molybdenum diselenide monolayer/silver(110) by r²SCAN+rVV10 with HSE06 band edges (remark: this method failed a lab check: a barrier's change between two contacts, against spectra) → φ_Bn 0.436 eV, φ_Bp 1.369 eV
Ti5Si3 on Si(001), with segregated H by r²SCAN with HSE06 band edges (remark: this method failed its lab check) → φ_Bn 0.29 eV, φ_Bp 0.82 eV
Fd-3m TiW(100) [bcc (100)] on P63mc CdSe(10-10) by r²SCAN+rVV10 with HSE06 band edges (remark: this method failed a lab check: a barrier's change between two metals on one substrate) → φ_Bn 0.04 eV, φ_Bp 1.42 eV
cubic Co₂MnSi(110)/palmierite-type barium orthovanadate (011̄2) by r²SCAN+rVV10 with HSE06 band edges (remark: this method failed a lab check: a barrier's change between two metals on one substrate) → φ_Bn 1.61 eV, φ_Bp 3.73 eV
molybdenum ditelluride monolayer/ruthenium(101̄1) by r²SCAN+rVV10 with HSE06 band edges (remark: this method failed a lab check: a barrier's change between two contacts, against spectra) → φ_Bn 0.821 eV, φ_Bp 0.555 eV
delafossite PtCoO₂(0001)/orthorhombic Ca₃VN₃(010), fit 2 by r²SCAN+rVV10 with HSE06 band edges (remark: this method failed a lab check: a barrier's change between two metals on one substrate) → φ_Bn 1.50 eV, φ_Bp 0.405 eV
niobium monoboride in contact with 3C-SiC(110) by r²SCAN with HSE06 band edges (remark: this method failed its lab check) → φ_Bn 0.47 eV, φ_Bp 1.75 eV
scandium trialuminide (111) in contact with boron nitride (0001) (layered boron nitride structure) by r²SCAN+rVV10 with HSE06 band edges → φ_Bn 3.05 eV
monolayer WSi2N4 on HfSiS by r²SCAN+rVV10 with HSE06 band edges (remark: this method failed a lab check: a barrier's change between two contacts, against spectra) → φ_Bn 1.819 eV, φ_Bp 0.875 eV
trigonal silver subfluoride (011̄1)/monoclinic zinc pyrovanadate (110) by r²SCAN+rVV10 with HSE06 band edges (remark: this method failed a lab check: a barrier's change between two metals on one substrate) → φ_Bn 0.373 eV, φ_Bp 3.08 eV
CsCl-type ErMg(110)/cubic SiGe(110) by r²SCAN+rVV10 with HSE06 band edges (remark: this method failed a lab check: a barrier's change between two metals on one substrate; 4f levels left out) → φ_Bn 0.57 eV, φ_Bp 0.44 eV
gallium telluride monolayer/hafnium(0001) by r²SCAN+rVV10 with HSE06 band edges (remark: the sheet didn't stay whole; this method failed a lab check: a barrier's change between two contacts, against spectra) → φ_Bn 0.73 eV, φ_Bp 1.392 eV